DFT results

With DFT-r2SCAN, we obtain for D03 Fe$_3$Ge a total magnetic moment of 6.75 μB/formula unit.

Calculations on tetragonal SbBO$_4$ (I4$_1$/amd, #141) with DFT-r2SCAN yield a total magnetic moment of 0.00 μB/formula unit.

With DFT-r2SCAN, we obtain for rhombohedral RbOsF$_6$ (R-3m, #166) (remark: other calculations of this phase find no net moment) a total magnetic moment of 3.00 μB/formula unit.

With DFT-r2SCAN, we obtain for trigonal NaTa$_2$N$_3$ (P-3m1, #164) a total magnetic moment of 0.00 μB/formula unit.

With DFT-r2SCAN, we obtain for orthorhombic Sc$_5$Hf$_5$C$_2$N$_8$ (Cmmm, #65) a total magnetic moment of 0.00 μB/formula unit.

Calculations on tetragonal Ti$_2$PdCu (P4/mmm, #123) with DFT-r2SCAN yield a total magnetic moment of 0.00 μB/formula unit.

Calculations on orthorhombic CsMoO$_3$(IO$_3$) (Pna2$_1$, #33) with DFT-r2SCAN yield a total magnetic moment of 0.00 μB/formula unit.

With DFT-PBE, we obtain for hexagonal Ti$_5$Ge$_3$ (P6$_3$/mcm, #193) a total magnetic moment of 0.00 μB/formula unit.

Calculations on orthorhombic IrGeAs (Pmn2$_1$, #31) with r2SCAN+rVV10 yield a total magnetic moment of 0.00 μB/formula unit.

Calculations on rhombohedral BaYNb$_6$Cl$_{18}$ (R3, #146) with DFT-r2SCAN yield a total magnetic moment of 1.00 μB/formula unit.

With DFT-r2SCAN, we obtain for orthorhombic ReRuP (Pnma, #62) a total magnetic moment of 0.00 μB/formula unit.

Calculations on rhombohedral Ho$_3$Cd$_8$ (R-3m, #166) with DFT-r2SCAN (remark: 4f moments left out) yield a total magnetic moment of 0.00 μB/formula unit.

With r2SCAN+rVV10, we obtain for NiC2O4 (P21/c) a total magnetic moment of 0.00 μB/formula unit.

With DFT-r2SCAN, we obtain for tetragonal CuAlTe$_2$ (I-42d, #122) a total magnetic moment of 0.00 μB/formula unit.

Calculations on hexagonal SrCo$_3$Ga$_2$ (P6/mmm, #191) with r2SCAN+SOC (remark: doubtful) yield a total magnetic moment of 3.11 μB/formula unit.

Calculations on tetragonal EuC$_2$ (I4/mmm, #139) with HISS (remark: other calculations of this phase find no net moment) yield a total magnetic moment of 6.98 μB/formula unit.

With DFT-r2SCAN, we obtain for Co2Ge3 (C2/c) (remark: the magnetic order is undecided) a total magnetic moment of 0.14 μB/formula unit.

With DFT-r2SCAN, we obtain for tetragonal Fe$_2$Pu$_3$N$_6$ (I4/mmm, #139) a total magnetic moment of 0.36 μB/formula unit.

Calculations on RuPtNi2Ge2 (P4mm) with r2SCAN+rVV10 (remark: another spin order may be lower) yield a total magnetic moment of 1.17 μB/formula unit.

With DFT-r2SCAN, we obtain for cubic PuCoH$_8$ (Fm-3m, #225) a total magnetic moment of 0.00 μB/formula unit.

Calculations on rhombohedral CoCrF$_6$ (R-3, #148) with DFT-PBE yield a total magnetic moment of 1.00 μB/formula unit.

With DFT-r2SCAN, we obtain for cubic NaZrIrSn (F-43m, #216) a total magnetic moment of 0.00 μB/formula unit.

With DFT-r2SCAN, we obtain for tetragonal Rb$_3$OsO$_4$ (I4/mmm, #139) (remark: another spin order may be lower) a total magnetic moment of 1.00 μB/formula unit.

With DFT-r2SCAN, we obtain for trigonal In$_{24}$SnSi$_{23}$O$_{72}$ (P312, #149) a total magnetic moment of 0.00 μB/formula unit.